First-principles data

We ran DFT (r2SCAN) on LaCuO3 (R-3c) and found that its cell volume (hexagonal axes) is 345.6 Å³ and its number of atoms in the cell is 30.
When cubic CaInMgSc (F-43m, No. 216) is calculated with PET-OMAD-S (machine-learned potential), the cell volume is 392.7 Å³ and the number of atoms in the cell is 16.
When monoclinic ordered W0.5Mo0.5O2 (Cm, No. 8) is calculated with r2SCAN+D3(BJ), the cell volume is 135.7 Å³ and the number of atoms in the cell is 12.
We ran hybrid DFT (HSE06) on orthorhombic SiTi3 (Cmcm, No. 63) and found that its cell volume is 245.0 Å³ and its number of atoms in the cell is 16.
When monoclinic PdSe4Sn (P21/c, No. 14) is calculated with rev-vdW-DF2 (remark: doubtful: it relaxed to a cell whose proportions differ from the given one's by over 8%), the cell volume (12 atoms) is 296.5 Å³.
When cubic Ac2MgMnO6 (Fm-3m, No. 225) is calculated with r2SCAN+U, the cell volume (40 atoms) is 486.0 Å³.
When Zr2Sb (I4/mmm) is calculated with DFT (r2SCAN), the cell volume (12 atoms) is 272.3 Å³ and the volume per atom is 22.69 Å³.
When Si2BiO3 (Cmcm) is calculated with DFT (LDA), the cell volume is 420.1 Å³, the number of atoms in the cell is 24 and the volume per atom is 17.51 Å³.
We ran CHGNet 0.3.0 (machine-learned potential) on orthorhombic GeO4Si (Cmmm, No. 65) and found that its cell volume is 106.3 Å³, its number of formula units Z is 2 and its volume per atom is 8.856 Å³.
We ran r2SCAN+rVV10 on tetragonal CdMg2S5Zn2 (I-4m2, No. 119) and found that its cell volume is 433.0 Å³, its number of formula units Z is 2 and its volume per atom is 21.65 Å³.
When Cs2ZrClBr5 (I4mm) is calculated with DFT-PBEsol, the cell volume is 618.2 Å³, the number of atoms in the cell is 18 and the volume per atom is 34.34 Å³.
When monoclinic Br3ClTi (C2, No. 5) is calculated with PBE+D3(BJ), the cell volume is 562.5 Å³, the number of formula units Z is 4 and the volume per atom is 28.12 Å³.
When hexagonal RbSbZn (P-6m2, No. 187) is calculated with DFT-PBE, the cell volume (Z = 1) is 104.6 Å³.
When trigonal FeO6RaRu (P312, No. 149) is calculated with r2SCAN+U, the cell volume (Z = 1) is 132.4 Å³.
We ran DFT (r2SCAN) on NiCu6 (R-3m) and found that its cell volume (hexagonal axes) is 237.3 Å³ and its number of atoms in the cell is 21.
We ran DFT-PBE on ScAlN2 (R-3m) and found that its cell volume (hexagonal axes, 24 atoms) is 240.1 Å³.